C₇H₄N₂O₂Se (space group P2₁, #4)
functional: r2SCAN+rVV10
K/G: 2.45
longitudinal elastic wave velocity (vl): 3.25 km s⁻¹
shear-wave speed cs: 1.67 km s⁻¹
average acoustic velocity: 1.87 km s⁻¹
characteristic Debye temperature Θ: 246 K
theoretical minimum κL: 0.72 W/mK